| formula | symmetry | theory | result |
|---|---|---|---|
| Cs2Cu3CoF10 | P-1 | r2SCAN+U | cesium 5p occupation number per atom 6.0; cesium 5p band centre (filled states only, valence band top at zero) -6.52 eV; copper 3d occupation number per atom 9.1; copper 3d band centre (filled states only, valence band top at zero) -3.77 eV; cobalt 3d occupation number per atom 7.1; cobalt 3d band centre (filled states only, valence band top at zero) -2.03 eV |
| PuCd$_{2}$K$_{2}$Te$_{4}$ | C2/m | r2SCAN+rVV10 | potassium 3p occupation number per atom 6.0; occupied K 3p band center relative to the Fermi level -15.91 eV; cadmium 4d occupation number per atom 10; occupied Cd 4d band center relative to the Fermi level -10.32 eV; plutonium 6d occupation number per atom 1.9; plutonium 5f occupation number per atom 5.8 |
| PuMn$_{2}$Na$_{3}$S$_{6}$ | C2/m | r²SCAN | manganese 3d occupation number per atom 5.2; occupied Mn 3d band center relative to the Fermi level -3.26 eV; plutonium 6d occupation number per atom 2.4; plutonium 5f occupation number per atom 5.1; occupied Pu 5f band center relative to the Fermi level -1.51 eV; sulfur 3p occupation number per atom 4.9 |
| C$_{16}$H$_{14}$Cl$_{2}$O$_{2}$ | P$\bar{1}$ | r2SCAN+rVV10 | chlorine 3p occupation number per atom 5.1; chlorine 3p band centre (filled states only, valence band top at zero) -2.95 eV |